- Al<sub>4</sub>Cu<sub>2</sub>NiPt [Imma]: optPBE-vdW (remark: doubtful: it includes the strain energy of another functional's geometry) energy relative to the ordered P4/mmm structure -6.718 meV/atom
- ordered Cd<sub>0.5</sub>Hg<sub>0.5</sub>Se [Imma]: HSE06 (remark: doubtful: it includes the strain energy of another functional's geometry) energy relative to the ordered P4/mmm structure -9.031 meV/atom